DFT results

Q: What does PET-OMAD-S (machine-learned potential) give for RhNi (P4/mmm, tetragonal)?
A: The 298.15 K entropy is 58.58 J/(mol K).

Task: estimate the r2SCAN meta-GGA result for CaPdGa6 (P4/mmm, tetragonal).
Answer: distance to the convex hull 0.0 meV/atom, cohesive energy E_c 3.35 eV atom⁻¹, DOS(E_F) 0.26 per eV per atom, bare linear specific-heat coefficient γ_b 4.96 mJ/(mol K²) and density 6.25 g/cm^3

Task: estimate the r2SCAN meta-GGA result for HfCoIn (P-62m, hexagonal).
Answer: distance to the convex hull 81 meV/atom, cohesive energy E_c 4.75 eV atom⁻¹, DOS(E_F) 0.69 per eV per atom, bare linear specific-heat coefficient γ_b 4.92 mJ/(mol K²), density 11.28 g/cm^3 and E_form (SOC) -0.257 eV atom⁻¹

Q: What does r²SCAN+DMFT at 600 K with a fixed double counting give for TiCoSi (Pnma)?
A: The minimum of the magnetic-ion character at the VBM and at the CBM (DMFT, 0 if gapless or if the gap is set by a wide band) is 0.00 % and the electronic heat capacity coefficient by DMFT is 7.62 mJ/(mol K²).

Task: estimate the r2SCAN meta-GGA result for Mg4Pt2Cu (R-3m, rhombohedral).
Answer: distance to the convex hull 26 meV/atom, cohesive energy E_c 3.77 eV atom⁻¹, DOS(E_F) 0.35 per eV per atom, bare linear specific-heat coefficient γ_b 5.81 mJ/(mol K²), density 7.58 g/cm^3 and E_form (SOC) -0.585 eV atom⁻¹

Task: estimate the r²SCAN+U result for NaFeMo2O8 (C2/c, monoclinic).
Answer: S_vib(50 K) 25 J/(mol K), S_vib(100 K) 79 J/(mol K), S_vib(200 K) 184 J/(mol K), S_vib(298 K) 266 J/(mol K), S_vib(600 K) 442 J/(mol K) and S_vib(1000 K) 586 J/(mol K)

Q: What does r2SCAN meta-GGA give for La3Ru2In2 (Pnma)?
A: The distance to the convex hull is 3 meV/atom, the cohesive energy E_c is 4.67 eV atom⁻¹, the DOS(E_F) is 0.52 per eV per atom, the bare linear specific-heat coefficient γ_b is 8.54 mJ/(mol K²) and the density is 8.08 g/cm^3.

Q: What does r2SCAN meta-GGA give for LaPt3As (I4mm, tetragonal)?
A: The distance to the convex hull is 70 meV/atom, the cohesive energy E_c is 5.73 eV atom⁻¹, the DOS(E_F) is 0.47 per eV per atom, the bare linear specific-heat coefficient γ_b is 5.55 mJ/(mol K²), the density is 13.78 g/cm^3 and the E_form (SOC) is -0.934 eV atom⁻¹.

Task: estimate the r2SCAN meta-GGA result for Sr2PbF6 (Immm, orthorhombic).
Answer: C_V at 50 K 49.5 J/(mol K), C_V at 100 K 123.3 J/(mol K), C_V at 200 K 187.2 J/(mol K), C_V at 298 K 206.1 J/(mol K), C_V at 600 K 219.6 J/(mol K) and C_V at 1000 K 223.2 J/(mol K)

Q: What does r2SCAN meta-GGA give for TaVWMo (F-43m, cubic)?
A: The distance to the convex hull is 67 meV/atom, the cohesive energy E_c is 6.65 eV atom⁻¹, the DOS(E_F) is 0.85 per eV per atom, the bare linear specific-heat coefficient γ_b is 8.04 mJ/(mol K²), the density is 13.63 g/cm^3 and the E_form (SOC) is -0.091 eV atom⁻¹.

Task: estimate the r2SCAN meta-GGA result for KPr(SO4)2 (P-1).
Answer: C_V at 50 K 43 J/(mol K), C_V at 100 K 101 J/(mol K), C_V at 200 K 161 J/(mol K), C_V at 298 K 199 J/(mol K), C_V at 600 K 258 J/(mol K) and C_V at 1000 K 282 J/(mol K)

Task: estimate the r2SCAN meta-GGA result for Sr3Cu2Si3 (Cmcm, orthorhombic).
Answer: distance to the convex hull 59 meV/atom, cohesive energy E_c 3.79 eV atom⁻¹, DOS(E_F) 0.51 per eV per atom, bare linear specific-heat coefficient γ_b 9.60 mJ/(mol K²) and density 4.13 g/cm^3

Q: What does PET-MAD, harmonic, at constant volume, on a structure that the potential relaxed and DFT didn't give for RhOSe (Pnma, orthorhombic)?
A: The harmonic heat capacity at 298 K by a learned potential is 63.3 J/(mol K).

Task: estimate the r2SCAN meta-GGA result for Ni7As2Te (I4/mmm).
Answer: distance to the convex hull 87 meV/atom, cohesive energy E_c 4.16 eV atom⁻¹, DOS(E_F) 0.65 per eV per atom, bare linear specific-heat coefficient γ_b 15.2 mJ/(mol K²), density 8.76 g/cm^3 and E_form (SOC) -0.103 eV atom⁻¹

Q: What does r2SCAN meta-GGA give for Ca4TaN4 (P-1, triclinic)?
A: The C_V at 50 K is 27.9 J/(mol K), the C_V at 100 K is 83.7 J/(mol K), the C_V at 200 K is 152.1 J/(mol K), the C_V at 298 K is 182.7 J/(mol K), the C_V at 600 K is 211.5 J/(mol K) and the C_V at 1000 K is 219.6 J/(mol K).

Q: What does r²SCAN+rVV10 give for Ta0.87Zr0.13O2.43 glass (remark: a learned potential made the glass)?
A: The vibrational entropy S_vib at room temperature is 2.44 k_B per atom and the E_ZPE is 71.3 meV/atom.

Q: What does r2SCAN meta-GGA give for Y3PdGa3Ge2 (P-62m, hexagonal)?
A: The distance to the convex hull is 18 meV/atom, the cohesive energy E_c is 4.48 eV atom⁻¹, the DOS(E_F) is 0.38 per eV per atom, the bare linear specific-heat coefficient γ_b is 8.01 mJ/(mol K²) and the density is 6.76 g/cm^3.

Task: estimate the r²SCAN+rVV10 result for ScInTe2 (R3m).
Answer: distance to the convex hull 35 meV/atom, cohesive energy E_c 3.94 eV atom⁻¹, DOS(E_F) 0.08 per eV per atom, bare linear specific-heat coefficient γ_b 0.76 mJ/(mol K²), density 5.67 g/cm^3 and E_form (SOC) -0.966 eV atom⁻¹

Task: estimate the PBEsol+DMFT result for Cu3Au-type PtNi3 (uniaxially strained by +1.5% along [110]).
Answer: coefficient of the T-linear term in the electronic heat capacity 38.924 mJ/(mol K²)

Task: estimate the PBEsol+DMFT result for Co2Au2GaSb (P-6m2, hexagonal).
Answer: coefficient of the T-linear term in the electronic heat capacity 20.370 mJ/(mol K²)

Q: What does PBEsol+DMFT give for PdTl2 (I4/mcm, tetragonal)?
A: The coefficient of the T-linear term in the electronic heat capacity is 2.721 mJ/(mol K²).

When MgS (Fm-3m) is measured, the standard entropy is 50.33 J/(mol K) (298.15 K).
Q: What does r2SCAN meta-GGA give for MgS (R3m)?
A: The S_vib(50 K) is 3.8 J/(mol K), the S_vib(100 K) is 13.4 J/(mol K), the S_vib(200 K) is 34.0 J/(mol K), the S_vib(298 K) is 50.4 J/(mol K), the S_vib(600 K) is 82.8 J/(mol K) and the S_vib(1000 K) is 107.8 J/(mol K).

Task: estimate the r2SCAN meta-GGA result for InVSe2 (P-6m2, hexagonal).
Answer: distance to the convex hull 180 meV/atom, cohesive energy E_c 3.72 eV atom⁻¹, DOS(E_F) 0.18 per eV per atom, bare linear specific-heat coefficient γ_b 1.72 mJ/(mol K²) and density 5.95 g/cm^3

Task: estimate the r2SCAN meta-GGA result for TiMnGe (P-62m, hexagonal).
Answer: distance to the convex hull 0.0 meV/atom, cohesive energy E_c 4.51 eV atom⁻¹, DOS(E_F) 0.36 per eV per atom, bare linear specific-heat coefficient γ_b 2.52 mJ/(mol K²) and density 6.37 g/cm^3

Task: estimate the r2SCAN meta-GGA result for Cm (Fm-3m, cubic).
Answer: distance to the convex hull 0.0 meV/atom, cohesive energy E_c 3.78 eV atom⁻¹, DOS(E_F) 1.09 per eV per atom, bare linear specific-heat coefficient γ_b 3.10 ×10⁻⁴ k_B/K per atom, density 13.13 g/cm^3 and total moment μ_tot 0.00 μB per formula unit

Task: estimate the DFT (PBEsol) result for YNiSiN (P4/nmm, tetragonal).
Answer: lowest optical-branch frequency at the BZ center (negative for an imaginary mode) 139.3 cm⁻¹, direction-averaged CLTE at room temperature 8.566 ppm/°C, Grüneisen constant γ at room temperature 1.598, heat capacity C_p at room temperature 83.88 J/(mol K) and 298.15 K entropy 87.20 J/(mol K)

Task: estimate the PBEsol+DMFT result for Ti2Co3Al (P4/mmm, tetragonal).
Answer: coefficient of the T-linear term in the electronic heat capacity 28.704 mJ/(mol K²)

Q: What does r2SCAN meta-GGA give for LaAgC (C2/m, monoclinic)?
A: The distance to the convex hull is 47 meV/atom, the cohesive energy E_c is 5.07 eV atom⁻¹, the DOS(E_F) is 0.44 per eV per atom, the bare linear specific-heat coefficient γ_b is 3.09 mJ/(mol K²) and the density is 6.87 g/cm^3.

Q: What does r2SCAN meta-GGA give for UCoSiC (P4/nmm, tetragonal)?
A: The distance to the convex hull is 24 meV/atom, the cohesive energy E_c is 6.08 eV atom⁻¹, the DOS(E_F) is 0.12 per eV per atom, the bare linear specific-heat coefficient γ_b is 1.08 mJ/(mol K²), the density is 10.17 g/cm^3 and the E_form (SOC) is -0.493 eV atom⁻¹.

Q: What does r²SCAN+rVV10 give for TaS5 (P21/m, monoclinic)?
A: The distance to the convex hull is 101 meV/atom, the cohesive energy E_c is 4.50 eV atom⁻¹, the DOS(E_F) is 0.27 per eV per atom, the bare linear specific-heat coefficient γ_b is 3.84 mJ/(mol K²), the density is 4.41 g/cm^3 and the E_form (SOC) is -0.538 eV atom⁻¹.

Q: What does r2SCAN meta-GGA give for TaFeRhZn (F-43m)?
A: The distance to the convex hull is 98 meV/atom, the cohesive energy E_c is 5.16 eV atom⁻¹, the DOS(E_F) is 0.61 per eV per atom, the bare linear specific-heat coefficient γ_b is 5.80 mJ/(mol K²), the density is 12.06 g/cm^3 and the E_form (SOC) is -0.281 eV atom⁻¹.

Q: What does r2SCAN meta-GGA give for ScPt2In7 (I4/mmm, tetragonal)?
A: The distance to the convex hull is 40 meV/atom, the cohesive energy E_c is 3.70 eV atom⁻¹, the DOS(E_F) is 0.38 per eV per atom, the bare linear specific-heat coefficient γ_b is 9.0 mJ/(mol K²), the density is 9.16 g/cm^3 and the E_form (SOC) is -0.472 eV atom⁻¹.